DFT results

With r2SCAN+rVV10, we obtain for ZnC₂O₄·2H₂O [C2/c, #15] an isochoric heat capacity (50 K) of 27 J/(mol K), an isochoric heat capacity (100 K) of 74 J/(mol K), an isochoric heat capacity (200 K) of 133 J/(mol K), an isochoric heat capacity (298 K) of 170 J/(mol K), an isochoric heat capacity (600 K) of 234 J/(mol K) and an isochoric heat capacity (1000 K) of 270 J/(mol K).

Calculations on Co3 Cs4 F10 [P1̄, #2] with r2SCAN+U yield an isochoric heat capacity (50 K) of 134 J/(mol K), an isochoric heat capacity (100 K) of 246 J/(mol K), an isochoric heat capacity (200 K) of 350 J/(mol K), an isochoric heat capacity (298 K) of 386 J/(mol K), an isochoric heat capacity (600 K) of 413 J/(mol K) and an isochoric heat capacity (1000 K) of 420 J/(mol K).

With r2SCAN+rVV10, we obtain for ZnAlSbTe [R3m] an isochoric heat capacity (50 K) of 36.4 J/(mol K), an isochoric heat capacity (100 K) of 64.4 J/(mol K), an isochoric heat capacity (200 K) of 86.8 J/(mol K), an isochoric heat capacity (298 K) of 93.2 J/(mol K), an isochoric heat capacity (600 K) of 98.0 J/(mol K) and an isochoric heat capacity (1000 K) of 99.2 J/(mol K).

Calculations on kukharenkoite-(Ce) (Ba₂Ce(CO₃)₃F) with r2SCAN+U yield an isochoric heat capacity (50 K) of 66 J/(mol K), an isochoric heat capacity (100 K) of 155 J/(mol K), an isochoric heat capacity (200 K) of 229 J/(mol K), an isochoric heat capacity (298 K) of 267 J/(mol K), an isochoric heat capacity (600 K) of 338 J/(mol K) and an isochoric heat capacity (1000 K) of 371 J/(mol K).

Calculations on NaGaBr4 [Pnma] with r2SCAN+rVV10 yield an isochoric heat capacity (50 K) of 78.0 J/(mol K), an isochoric heat capacity (100 K) of 114.6 J/(mol K), an isochoric heat capacity (200 K) of 137.4 J/(mol K), an isochoric heat capacity (298 K) of 144.0 J/(mol K), an isochoric heat capacity (600 K) of 148.2 J/(mol K) and an isochoric heat capacity (1000 K) of 149.4 J/(mol K).

With DFT (r2SCAN), we obtain for Ba1 Ga2 S6 Si1 [P1, #1] an isochoric heat capacity (50 K) of 64 J/(mol K), an isochoric heat capacity (100 K) of 126 J/(mol K), an isochoric heat capacity (200 K) of 192 J/(mol K), an isochoric heat capacity (298 K) of 218 J/(mol K), an isochoric heat capacity (600 K) of 241 J/(mol K) and an isochoric heat capacity (1000 K) of 246 J/(mol K).

Calculations on Ca1 Mn1 O6 Te1 [P312, #149] with r2SCAN+U yield an isochoric heat capacity (50 K) of 18.0 J/(mol K), an isochoric heat capacity (100 K) of 55.8 J/(mol K), an isochoric heat capacity (200 K) of 120.6 J/(mol K), an isochoric heat capacity (298 K) of 160.2 J/(mol K), an isochoric heat capacity (600 K) of 204.3 J/(mol K) and an isochoric heat capacity (1000 K) of 216.9 J/(mol K).

Calculations on H3 La1 S3 [P6₃/m, #176] with DFT (r2SCAN) yield an isochoric heat capacity (50 K) of 30.8 J/(mol K), an isochoric heat capacity (100 K) of 71.4 J/(mol K), an isochoric heat capacity (200 K) of 112.7 J/(mol K), an isochoric heat capacity (298 K) of 129.5 J/(mol K), an isochoric heat capacity (600 K) of 145.6 J/(mol K) and an isochoric heat capacity (1000 K) of 155.4 J/(mol K).